crystal; space group; method; reflectance (λ = 450 nm) [%]; reflectance (λ = 550 nm) [%]; reflectance (λ = 633 nm) [%]; reflectance (λ = 650 nm) [%]
Ti₂CrIr₂AuAl₂; P-4m2; DFT (r2SCAN); 47; 50; 50; 49